compound, symmetry, method, result
Ba₂SSe, No. 160, DFT-r2SCAN, "volume of the unit cell (hexagonal axes, 12 atoms) 417.2 Å³; volume per atom 34.77 Å³"
K₃Na₂I₅, No. 71, PET-OMAD-S (machine-learned potential), cell volume V (20 atoms) 777.5 Å³; volume per atom 38.88 Å³
Ca₂VO₄, No. 139, MACE-MPA-0 (machine-learned potential), unit cell volume (14 atoms) 174.3 Å³; volume per atom 12.45 Å³
hafnium(IV) nitride, No. 166, vdW-DF-cx, "unit-cell volume (hexagonal axes, Z = 3) 250.2 Å³; volume per atom 11.91 Å³"
CdBiS2Br, C2/m, MACE-MPA-0 (machine-learned potential), cell volume V (Z = 4) 526.6 Å³
Y₂InTe₄, No. 166, vdW-DF3-opt2, volume of the unit cell (hexagonal axes) 695.1 Å³; number of atoms in the cell 21
Rb₂Fe₃U₂O₁₀, No. 1, r2SCAN+U, conventional cell volume (Z = 1) 254.3 Å³
ScSbF₈, No. 12, DFT-r2SCAN, volume of the conventional unit cell 692.0 Å³; number of formula units Z 4; volume per atom 17.30 Å³
Ti₂Nb, No. 139, DFT-r2SCAN, cell volume V (6 atoms) 106.4 Å³; volume per atom 17.74 Å³
MnIrSi, No. 62, MACE-MPA-0 (machine-learned potential), cell volume (Z = 4) 168.0 Å³
Ca₃InO₄, No. 225, DFT-r2SCAN, cell volume (Z = 8) 904.3 Å³; volume per atom 14.13 Å³
hexagonal YGaO₃, No. 185, DFT-r2SCAN, conventional cell volume (30 atoms) 368.7 Å³